compound, space group, method, unscreened plasma frequency [eV], root-mean-square Fermi velocity [×10⁵ m/s], ρλ [×10⁻¹⁶ Ω m²], smallest principal plasma frequency [eV], maximum plasma frequency [eV], ρλ product along the best axis [×10⁻¹⁶ Ω m²]
FeCo2SnN, No. 123, r2SCAN, 2.58, 3.30, 25.5, 2.30, 3.07, 18.3
Cu2AsTe4, No. 111, r2SCAN+rVV10, 2.90, 4.11, 24.8, 2.61, 3.04, 23.3
ErCoGa5, P4/mmm, r2SCAN, 4.86, 7.68, 16.4, 3.70, 5.34, 13.7
Sc3Te4, R3m, r2SCAN+rVV10, 2.13, 3.85, 42.4, 0.19, 2.60, 28.3
Mg2Ag2In, C2/c, r2SCAN, 6.32, 10.8, 13.8, 5.83, 6.71, 12.5
Hf3NbC2N2, No. 166, r2SCAN, 6.23, 7.93, 10.4, 5.32, 6.64, 9.30
La5GaAl2, No. 140, r2SCAN, 2.13, 2.55, 30.2, 1.71, 2.79, 19.7
LaRuIn, C2/m, r2SCAN, 2.84, 3.43, 23.7, 1.83, 3.24, 18.4
Cs3NaPb2F9, No. 164, r2SCAN, 1.21, 2.21, 75.7, 0.30, 1.46, 51.6
ZrPd6Cu5, No. 65, r2SCAN, 4.47, 5.62, 15.0, 3.95, 4.72, 13.4
Sr2CuAuP2, P-6m2, r2SCAN, 1.13, 3.14, 143, 0.38, 1.36, 103
LaZr2Zn9, R-3m, r2SCAN, 3.81, 4.82, 17.3, 3.78, 3.86, 16.8
CrRh4Al3, No. 47, r2SCAN, 2.26, 2.29, 24.0, 1.98, 2.50, 20.6
La2ScZn3Ga4, No. 115, r2SCAN, 2.81, 4.21, 35.9, 1.11, 3.35, 26.4
Ca3Pt8In, No. 160, r2SCAN, 3.67, 4.58, 18.4, 3.43, 3.79, 17.1
Ba2Pd12As7, P-3, r2SCAN, 2.72, 2.91, 20.9, 2.23, 3.50, 13.5